Computed values

cubic Zn3NF3 (Pm-3m) by r²SCAN => volume 10.9 Å³/atom
cubic Cu6TaNbSe8 (F-43m), Cu_Ta, at the defect's most favorable μ limit by r2SCAN with HSE06 band edges => formation energy with Fermi level at valence band top (charge -1) 2.22 eV, formation energy with Fermi level at valence band top (charge -2) 4.22 eV, formation energy with Fermi level at valence band top (charge -3) 6.99 eV
hexagonal PaIrAl (P-62m) by r²SCAN => nearest neighbours (Ir–Al) 2.61 Å, nearest neighbours (Pa–Ir) 2.92 Å
rhombohedral Ca2AcUO6 (R3) by HSE06 => calculated band gap 3.99 eV
orthorhombic Ge5Si7 (Pmm2) by r²SCAN (remark: doubtful) => static dielectric constant 12.9
monoclinic CaScLiS3 (C2/m) by r²SCAN => formation energy -2.15 eV/atom
rhombohedral ZnMnO3 (R-3) by r2SCAN+U => net magnetic moment 0.60 μB/atom
hexagonal NaPt2S3 (P6_3mc) by r²SCAN => nearest neighbours (Pt–S) 2.33 Å, nearest neighbours (Na–S) 2.94 Å